{"compound": "orthorhombic ordered Sc0.5Al0.5N", "space_group": "Pmc21, orthorhombic", "system": "hole trapped by its own lattice distortion", "method": "DFT-r2SCAN", "remark": "no self-trapped carrier was found", "energy gain of the trapped state over the delocalized state [eV]": 0.00}
{"compound": "monoclinic barium diselenide", "space_group": "C2/c, monoclinic", "system": "hole trapped by its own lattice distortion", "method": "r²SCAN+rVV10", "energy gain of the trapped state over the delocalized state [eV]": 0.01, "energy level above the valence band maximum [eV]": 0.28, "lattice distortion energy [eV]": 0.27}